Computed values

crystal & space group & functional & reflectance trough wavelength [nm] & dip reflectance [%] \\
\hline
ScHfRh2 & P4/mmm & r2SCAN & 490 & 32 \\
SrRh2Zn3 & P6/mmm & r2SCAN & 520 & 42 \\
BiNd$_2$O$_2$ & I4/mmm & r2SCAN & 540 & 9 \\
NbRh$_3$Ti$_2$ & P4/mmm & r2SCAN & 490 & 50 \\